Formula & Symmetry & Functional & Shifted height of the branch point above the conduction-band bottom [eV] \\
\hline
Tl2Ge2O7 & P21/c & derived from HSE06 and from an estimate of the branch point (r²SCAN) & 1.170 \\